DFT results

Calculations on WNi3 (No. 59) with r2SCAN meta-GGA (remark: metallic, and in good metals electrons carry most of the heat) yield a Pugh's ductility index (B/G) of 2.57, a v_l of 5.66 km/s, a sound velocity v_T (shear mode) of 2.87 km/s, a mean sound velocity v_m of 3.21 km/s, a Debye temperature of 423 K and a minimum phonon thermal conductivity of 1.2 W/mK.

With r2SCAN+rVV10, we obtain for CsAgMgTe2 (I-4m2) a Pugh's ductility index (B/G) of 1.83, a v_l of 2.85 km/s, a sound velocity v_T (shear mode) of 1.60 km/s, a mean sound velocity v_m of 1.79 km/s, a Debye temperature of 166 K and a minimum phonon thermal conductivity of 0.33 W/mK.

With r2SCAN meta-GGA, we obtain for Nb2Ni3Se8 (No. 55) a Pugh's ductility index (B/G) of 1.28, a v_l of 3.31 km/s, a sound velocity v_T (shear mode) of 2.05 km/s, a mean sound velocity v_m of 2.26 km/s, a Debye temperature of 242 K and a minimum phonon thermal conductivity of 0.53 W/mK.

Calculations on CaIn2N2 (R-3m) with r2SCAN meta-GGA yield a Pugh's ductility index (B/G) of 3.00, a v_l of 4.89 km/s, a sound velocity v_T (shear mode) of 2.35 km/s, a mean sound velocity v_m of 2.64 km/s, a Debye temperature of 314 K and a minimum phonon thermal conductivity of 0.85 W/mK.

With r2SCAN meta-GGA, we obtain for Ag4Au4Sn (No. 139) (remark: metallic, and in good metals electrons carry most of the heat) a Pugh's ductility index (B/G) of 5.10, a v_l of 3.26 km/s, a sound velocity v_T (shear mode) of 1.29 km/s, a mean sound velocity v_m of 1.46 km/s, a Debye temperature of 166 K and a minimum phonon thermal conductivity of 0.47 W/mK.

With r2SCAN meta-GGA, we obtain for CaAl2SiN4 (Pmn21) a Pugh's ductility index (B/G) of 1.90, a v_l of 9.71 km/s, a sound velocity v_T (shear mode) of 5.40 km/s, a mean sound velocity v_m of 6.01 km/s, a Debye temperature of 795 K and a minimum phonon thermal conductivity of 2.2 W/mK.

With r2SCAN meta-GGA, we obtain for NiMnTe (No. 216) a Pugh's ductility index (B/G) of 2.12, a v_l of 4.77 km/s, a sound velocity v_T (shear mode) of 2.56 km/s, a mean sound velocity v_m of 2.86 km/s, a Debye temperature of 326 K and a minimum phonon thermal conductivity of 0.80 W/mK.

Calculations on Dy2Mn3Cu9P7 (No. 174) with r2SCAN meta-GGA (remark: metallic, and in good metals electrons carry most of the heat) yield a Pugh's ductility index (B/G) of 2.04, a v_l of 5.26 km/s, a sound velocity v_T (shear mode) of 2.86 km/s, a mean sound velocity v_m of 3.19 km/s, a Debye temperature of 394 K and a minimum phonon thermal conductivity of 1.0 W/mK.

Calculations on ordered LaGa0.75Al0.25 (No. 25) with r2SCAN meta-GGA (remark: metallic, and in good metals electrons carry most of the heat) yield a Pugh's ductility index (B/G) of 2.21, a v_l of 3.61 km/s, a sound velocity v_T (shear mode) of 1.92 km/s, a mean sound velocity v_m of 2.14 km/s, a Debye temperature of 209 K and a minimum phonon thermal conductivity of 0.44 W/mK.

With r2SCAN meta-GGA, we obtain for SmScSi (No. 139) (remark: metallic, and in good metals electrons carry most of the heat) a Pugh's ductility index (B/G) of 1.46, a v_l of 5.25 km/s, a sound velocity v_T (shear mode) of 3.14 km/s, a mean sound velocity v_m of 3.48 km/s, a Debye temperature of 360 K and a minimum phonon thermal conductivity of 0.78 W/mK.

Calculations on IrPS (No. 29) with r2SCAN meta-GGA yield a Pugh's ductility index (B/G) of 1.47, a v_l of 6.43 km/s, a sound velocity v_T (shear mode) of 3.84 km/s, a mean sound velocity v_m of 4.25 km/s, a Debye temperature of 511 K and a minimum phonon thermal conductivity of 1.3 W/mK.

Calculations on C5H9NO2PbS (No. 4) with r2SCAN+rVV10 yield a Pugh's ductility index (B/G) of 1.99, a v_l of 3.29 km/s, a sound velocity v_T (shear mode) of 1.80 km/s, a mean sound velocity v_m of 2.01 km/s, a Debye temperature of 281 K and a minimum phonon thermal conductivity of 0.84 W/mK.

Calculations on Rh3Cu2Sb (No. 164) with r2SCAN meta-GGA (remark: metallic, and in good metals electrons carry most of the heat) yield a Pugh's ductility index (B/G) of 3.29, a v_l of 5.06 km/s, a sound velocity v_T (shear mode) of 2.35 km/s, a mean sound velocity v_m of 2.65 km/s, a Debye temperature of 328 K and a minimum phonon thermal conductivity of 0.94 W/mK.

Calculations on MgRu2O6 (P42/mnm) with r2SCAN meta-GGA yield a Pugh's ductility index (B/G) of 2.36, a v_l of 7.54 km/s, a sound velocity v_T (shear mode) of 3.92 km/s, a mean sound velocity v_m of 4.39 km/s, a Debye temperature of 595 K and a minimum phonon thermal conductivity of 1.8 W/mK.

Calculations on Y6N5 (No. 12) with r2SCAN meta-GGA (remark: metallic, and in good metals electrons carry most of the heat) yield a Pugh's ductility index (B/G) of 1.35, a v_l of 7.00 km/s, a sound velocity v_T (shear mode) of 4.27 km/s, a mean sound velocity v_m of 4.72 km/s, a Debye temperature of 554 K and a minimum phonon thermal conductivity of 1.3 W/mK.

With r2SCAN meta-GGA, we obtain for Zn2PdO4 (No. 74) a Pugh's ductility index (B/G) of 2.93, a v_l of 6.14 km/s, a sound velocity v_T (shear mode) of 2.97 km/s, a mean sound velocity v_m of 3.34 km/s, a Debye temperature of 447 K and a minimum phonon thermal conductivity of 1.4 W/mK.

With r2SCAN meta-GGA, we obtain for La2Co3RhAs4 (P-4m2) (remark: metallic, and in good metals electrons carry most of the heat) a Pugh's ductility index (B/G) of 1.92, a v_l of 5.16 km/s, a sound velocity v_T (shear mode) of 2.86 km/s, a mean sound velocity v_m of 3.19 km/s, a Debye temperature of 368 K and a minimum phonon thermal conductivity of 0.91 W/mK.

With r2SCAN+rVV10, we obtain for CuIn5Se4S4 (No. 111) a Pugh's ductility index (B/G) of 2.07, a v_l of 3.59 km/s, a sound velocity v_T (shear mode) of 1.94 km/s, a mean sound velocity v_m of 2.17 km/s, a Debye temperature of 219 K and a minimum phonon thermal conductivity of 0.48 W/mK.

Calculations on Sc5Co4Ru (No. 123) with r2SCAN meta-GGA (remark: metallic, and in good metals electrons carry most of the heat) yield a Pugh's ductility index (B/G) of 1.61, a v_l of 5.73 km/s, a sound velocity v_T (shear mode) of 3.34 km/s, a mean sound velocity v_m of 3.70 km/s, a Debye temperature of 440 K and a minimum phonon thermal conductivity of 1.1 W/mK.

Calculations on Li2Ta4O11 (No. 167) with r2SCAN meta-GGA yield a Pugh's ductility index (B/G) of 3.22, a v_l of 5.69 km/s, a sound velocity v_T (shear mode) of 2.66 km/s, a mean sound velocity v_m of 3.00 km/s, a Debye temperature of 390 K and a minimum phonon thermal conductivity of 1.2 W/mK.

Calculations on Ti6CBi (No. 166) with r2SCAN meta-GGA (remark: metallic, and in good metals electrons carry most of the heat) yield a Pugh's ductility index (B/G) of 1.69, a v_l of 6.04 km/s, a sound velocity v_T (shear mode) of 3.47 km/s, a mean sound velocity v_m of 3.86 km/s, a Debye temperature of 448 K and a minimum phonon thermal conductivity of 1.1 W/mK.

Calculations on YMn4Al8 (No. 139) with r2SCAN meta-GGA (remark: metallic, and in good metals electrons carry most of the heat) yield a Pugh's ductility index (B/G) of 1.16, a v_l of 6.91 km/s, a sound velocity v_T (shear mode) of 4.38 km/s, a mean sound velocity v_m of 4.82 km/s, a Debye temperature of 575 K and a minimum phonon thermal conductivity of 1.4 W/mK.

With r2SCAN meta-GGA, we obtain for CaMg4Zn2 (No. 65) (remark: metallic, and in good metals electrons carry most of the heat) a Pugh's ductility index (B/G) of 2.37, a v_l of 4.81 km/s, a sound velocity v_T (shear mode) of 2.50 km/s, a mean sound velocity v_m of 2.80 km/s, a Debye temperature of 296 K and a minimum phonon thermal conductivity of 0.69 W/mK.

Calculations on ZrFe5Si3 (No. 123) with r2SCAN meta-GGA (remark: metallic, and in good metals electrons carry most of the heat) yield a Pugh's ductility index (B/G) of 2.09, a v_l of 6.50 km/s, a sound velocity v_T (shear mode) of 3.51 km/s, a mean sound velocity v_m of 3.92 km/s, a Debye temperature of 496 K and a minimum phonon thermal conductivity of 1.4 W/mK.